{"compound": "SrNiC2", "space_group": "No. 38", "method": "r2SCAN meta-GGA", "average self-force constant of Sr [N/m]": 105, "average self-force constant of Ni [N/m]": 184, "average self-force constant of C [N/m]": 380}
{"compound": "a-Hf18.2Al14.9Zn4.1O62.8", "method": "r²SCAN+rVV10", "remark": "a learned potential made the glass", "optical dielectric constant": 3.75, "static dielectric constant ε0": 15.2}